We ran r2SCAN-L on tetragonal LuLaP₂ (space group P4/mmm) and found that its volume of the unit cell is 98.03 Å³ and its number of formula units Z is 1. When trigonal Au₂LiNaTe₂ (space group P-3m1) is calculated with PBE, the volume of the unit cell is 154.3 Å³ and the number of formula units Z is 1. When InAl4As4Sb (space group R3m) is calculated with r2SCAN, the volume of the unit cell (hexagonal axes, 30 atoms) is 755.7 Å³. We ran r2SCAN+D3(BJ)-ATM on trigonal ZrLi₂F₆ and found that its volume of the unit cell (Z = 1) is 97.52 Å³.